{"compound": "tetragonal AgAlAs4Si2(103)", "space_group": "I-4", "method": "r2SCAN meta-GGA", "remark": "may be polar", "surface energy γ [J/m2]": 0.70}
{"compound": "rhombohedral P2STe2(11-26)", "space_group": "R-3m", "method": "r2SCAN+rVV10", "remark": "perhaps lowered by a distortion", "surface energy γ [J/m2]": 0.22}
{"compound": "tetragonal BiPb3Pt(210)", "space_group": "P42/mnm", "system": "Pb-terminated, with Pb and 2 Pb beneath", "method": "r2SCAN+rVV10", "surface energy γ [J/m2]": 0.59}
{"compound": "rhombohedral F42Mg7PoSi6(01-12)", "space_group": "R-3", "method": "r2SCAN meta-GGA", "surface energy γ [J/m2]": 0.85}